compound; space group; theory; result
hexagonal HgO; -; rVV10; "unit cell volume 102.4 Å³; number of formula units Z 3"
Sn2Mg2Na; P-3m1, no. 164; DFT (r2SCAN); "conventional cell volume 135.6 Å³; number of formula units Z 1"
PbIn2Br8; C2/c; r2SCAN+rVV10; cell volume (Z = 4) 1510 Å³
ordered Hf0.5Ti0.5O2; P-1, no. 2; DFT (r2SCAN); unit cell volume (12 atoms) 130.2 Å³
Sn6Co6Mg; P6/mmm, no. 191; PET-OMat-S (machine-learned potential); unit cell volume (13 atoms) 211.3 Å³
paraelectric SbSI; -; PET-OMat-S+D3(BJ) (machine-learned potential); "unit cell volume (12 atoms) 346.5 Å³; volume per atom 28.88 Å³"
Pd4MgSr2Sb3; P-4m2, no. 115; DFT (r2SCAN); "cell volume V 228.1 Å³; number of atoms in the cell 10; volume per atom 22.81 Å³"
Pb2HfO4; R-3m; r2SCAN+U; "cell volume V (hexagonal axes) 354.3 Å³; number of atoms in the cell 21"
L-SbOF; Pnma, no. 62; rev-vdW-DF2; "unit cell volume 201.4 Å³; number of atoms in the cell 12; volume per atom 16.78 Å³"
face-centered cubic Pd; -; DFT-PBE; "cell volume 61.17 Å³; number of atoms in the cell 4; volume per atom 15.29 Å³"
CdK2GeS4; I-42m, no. 121; r2SCAN+rVV10; "volume of the conventional unit cell 382.7 Å³; number of atoms in the cell 16"
Si4GeC3; P-43m, no. 215; DFT (LDA); "unit cell volume 99.47 Å³; number of atoms in the cell 8"
MnCaSi; I4/mmm, no. 139; DFT (r2SCAN); "unit-cell volume 750.2 Å³; number of formula units Z 12"
BiVY2O8; I-4m2, no. 119; DFT-PBEsol; cell volume V (Z = 2) 344.1 Å³
cubic perovskite NbSrO3; -; hybrid DFT (HSE06); "unit-cell volume (5 atoms) 64.99 Å³; volume per atom 13.00 Å³"
Ba2Al4Si3As; P-4m2; DFT-PBEsol; "unit cell volume 217.0 Å³; number of atoms in the cell 10"
rhombohedral TiBaO3; R3m, no. 160; DFT (r2SCAN); volume of the unit cell (hexagonal axes, Z = 3) 197.2 Å³
Ag3BaGe; I4mm, no. 107; DFT (LDA); "unit cell volume 221.3 Å³; number of formula units Z 2"
A15 SnV3; -; PET-OMAD-S (machine-learned potential); "cell volume V (Z = 2) 117.5 Å³; volume per atom 14.69 Å³"
ordered In0.4Ga0.2Al0.4As; I-4m2, no. 119; PET-OMAD-S (machine-learned potential); "conventional cell volume (20 atoms) 498.2 Å³; volume per atom 24.91 Å³"
Fe6IrPtAl8; I4/mmm; MACE-MPA-0 (machine-learned potential); cell volume V (32 atoms) 395.3 Å³
IrFeK2O6; Fm-3m, no. 225; r2SCAN+U; volume of the unit cell (40 atoms) 480.4 Å³
TiGe3O8; C2/m, no. 12; DFT-PBE; "cell volume V (Z = 2) 240.5 Å³; volume per atom 10.02 Å³"
CaGeB2O6; R-3, no. 148; DFT (r2SCAN); "volume of the conventional unit cell (hexagonal axes) 300.3 Å³; number of atoms in the cell 30; volume per atom 10.01 Å³"
Bi4Se2S; R-3m, no. 166; GFN1-xTB (tight binding); unit cell volume (hexagonal axes, Z = 3) 557.0 Å³
RuZr5; Cmmm, no. 65; PET-OMat-S (machine-learned potential); volume of the unit cell (12 atoms) 255.2 Å³
MoSeTe; C2/m; vdW-DF3-opt1; "unit-cell volume 276.4 Å³; number of atoms in the cell 12"
ZrTa5; Cmmm, no. 65; PET-OMat-S (machine-learned potential); unit cell volume (Z = 2) 227.6 Å³
Nb4Al; Fmmm; PET-OMat-S (machine-learned potential); "cell volume 356.4 Å³; number of formula units Z 4"
Al3PtNi; P2_1/m, no. 11; DFT (r2SCAN); unit-cell volume (Z = 2) 148.0 Å³
2H-MoSe2; P63/mmc; r2SCAN-L; cell volume (Z = 2) 131.1 Å³
CeWC2; Pnma; DFT (r2SCAN); "unit cell volume 215.8 Å³; number of atoms in the cell 16"